Calculated properties

| Formula | Symmetry | Method | Result |
|---|---|---|---|
| Cu$_2$MnSiTe$_4$ | I$\bar{4}$2m, no. 121 | r2SCAN+rVV10 | barycentre of the filled part of the Te 5s band referenced to the valence band edge E$_v$ -11.75 eV; Te 5p PDOS per atom integrated over occupied states 4.6; barycentre of the filled part of the Te 5p band referenced to the valence band edge E$_v$ -3.30 eV |
| BiLiRbTl | R3m, no. 160 | r2SCAN+rVV10 | barycentre of the filled part of the Bi 6s band referenced to the valence band edge E$_v$ -10.48 eV; Bi 6p PDOS per atom integrated over occupied states 4.0; barycentre of the filled part of the Bi 6p band referenced to the valence band edge E$_v$ -1.70 eV |
| silver chromium thiophosphate | P2/c, no. 13 | r2SCAN+rVV10 | barycentre of the filled part of the S 3p band referenced to the valence band edge E$_v$ -3.14 eV |
| CsAgPaS3 | Cmcm | r2SCAN+rVV10 | barycentre of the filled part of the Pa 5f band referenced to the valence band edge E$_v$ -1.19 eV; S 3p PDOS per atom integrated over occupied states 4.7; barycentre of the filled part of the S 3p band referenced to the valence band edge E$_v$ -3.62 eV |
| Sc$_2$Se$_6$Tl$_3$Y | C2/m, no. 12 | r2SCAN+rVV10 | barycentre of the filled part of the Se 4p band referenced to the valence band edge E$_v$ -2.94 eV |
| Br$_6$CeKNa | P4$_2$nm, no. 102 | r2SCAN+rVV10 | barycentre of the filled part of the Br 4p band referenced to the valence band edge E$_v$ -1.19 eV |
| Cs$_2$MgPu$_2$Se$_6$ | C2/m, no. 12 | r2SCAN+rVV10 | barycentre of the filled part of the Se 4p band referenced to the valence band edge E$_v$ -1.66 eV |
| Cs6PbSe4 | P63mc | r2SCAN+rVV10 | barycentre of the filled part of the Se 4p band referenced to the valence band edge E$_v$ -1.35 eV |
| CsPPdS$_4$ | I4/mcm, no. 140 | r2SCAN+rVV10 | barycentre of the filled part of the S 3p band referenced to the valence band edge E$_v$ -2.79 eV |
| GaI$_6$K$_2$Tl$_3$ | C2/m, no. 12 | r2SCAN+rVV10 | barycentre of the filled part of the Ga 4s band referenced to the valence band edge E$_v$ -3.38 eV; Ga 4p PDOS per atom integrated over occupied states 1.0; I 5p PDOS per atom integrated over occupied states 5.4; barycentre of the filled part of the I 5p band referenced to the valence band edge E$_v$ -1.70 eV |